{"formula": "TbRu₃B₂", "sg": "P6/mmm, #191", "xc": "r²SCAN", "quadrupole coupling size (B) [MHz]": 0.159, "highest NQR line (B) [MHz]": 0.080}
{"formula": "Ba₂ZrVS₆", "sg": "Fm-3m, #225", "xc": "r²SCAN", "quadrupole coupling size (Zr) [MHz]": 0.310, "highest NQR line (Zr) [MHz]": 0.093}